Computed values

compound, symmetry, method, result
anatase hafnium dioxide, -, revPBE, cell volume V 175.0 Å³; number of atoms in the cell 12; volume per atom 14.59 Å³
NaGeP, "P63mc, No. 186", r²SCAN+rVV10, unit cell volume (6 atoms) 127.8 Å³
ZnBi2, "P6/mmm, No. 191", PBEsol+SOC, volume of the unit cell 84.40 Å³; number of formula units Z 1
Ra2LaPO6, "Fm-3m, No. 225", PET-MAD-S 1.6 (machine-learned potential), conventional cell volume (40 atoms) 575.6 Å³
La2Ru3CoPb4, "P-4m2, No. 115", HSE12s, volume of the conventional unit cell 230.6 Å³; number of atoms in the cell 10
NbP, P-6m2, SCAN, unit cell volume (Z = 1) 31.77 Å³
ordered Cd0.25Zn0.75O, "P4mm, No. 99", PBE+D3(BJ), volume of the conventional unit cell 97.42 Å³; number of atoms in the cell 8
YSbCu2Te4, "P2/m, No. 10", DFT (PBEsol), cell volume (8 atoms) 218.5 Å³
LuAlO3 (lutetium orthoaluminate), "Pnma, No. 62", r²SCAN+D4, unit cell volume (20 atoms) 197.0 Å³
KSrZrNbO6, "F-43m, No. 216", LAK, unit cell volume (40 atoms) 551.6 Å³; volume per atom 13.79 Å³
In4AlSb5, "I-4, No. 82", DFT (PBE), unit cell volume 702.4 Å³; number of formula units Z 2; volume per atom 35.12 Å³
AuCu2Zn, "I-4m2, No. 119", DFT (r2SCAN), volume of the unit cell 108.2 Å³; number of formula units Z 2; volume per atom 13.53 Å³
Cs2AgInCl2F4, I4/mmm, PET-MAD-S 1.6 (machine-learned potential), conventional cell volume 465.0 Å³; number of atoms in the cell 20; volume per atom 23.25 Å³
RaPd3Ga2, "P6/mmm, No. 191", DFT (r2SCAN), volume of the conventional unit cell (Z = 1) 118.6 Å³
ErAgF4, "P4/mmm, No. 123", DFT (r2SCAN), cell volume V (6 atoms) 83.28 Å³
PtCu3Zn, "C2/m, No. 12", DFT (r2SCAN), unit cell volume 253.8 Å³; number of formula units Z 4
Cd2HgZnSe2S2, "Pmm2, No. 25", DFT (r2SCAN), volume of the unit cell 204.7 Å³; number of atoms in the cell 8
Zr2TiMoN4, "P2/m, No. 10", PET-MAD-S 1.6 (machine-learned potential), unit cell volume (8 atoms) 87.26 Å³; volume per atom 10.91 Å³
NiRhAl2, Fm-3m, PET-OMat-S (machine-learned potential), volume of the unit cell 206.4 Å³; number of atoms in the cell 16
AlB4N5, Imm2, DFT (r2SCAN), volume of the conventional unit cell 134.2 Å³; number of formula units Z 2
Sr3Ga10TiO20, "C2/m, No. 12", DFT (r2SCAN), unit cell volume 875.2 Å³; number of atoms in the cell 68
Ti2C (dititanium carbide), "I41/amd, No. 141", GFN1-xTB (tight binding), unit-cell volume (Z = 4) 153.1 Å³
Au3Ti4N3, R-3m, DFT (r2SCAN), unit cell volume (hexagonal axes) 380.1 Å³; number of atoms in the cell 30; volume per atom 12.67 Å³
delta-hafnium mononitride, -, hybrid DFT (HSE06), volume of the unit cell 91.76 Å³; number of formula units Z 4; volume per atom 11.47 Å³